BLYP gives Sn₃Zr₅ (No. 193) a lattice parameter a of 8.654 Å and a unit cell dimension c of 5.895 Å. Measurements on it find a = 8.46, c = 5.78 Å (D8_8 type, single crystal, X-ray diffraction).